Simulation summary

crystal; symmetry; method; remark; bulk over shear modulus; longitudinal sound speed [km/s]; transverse sound speed [km/s]; mean sound speed [km/s]; Debye temperature [K]; minimum lattice thermal conductivity [W/(m K)]
V₆MoFe₅; Immm; r2SCAN; metallic, and in good metals electrons carry most of the heat; 1.29; 5.79; 3.57; 3.94; 500; 1.3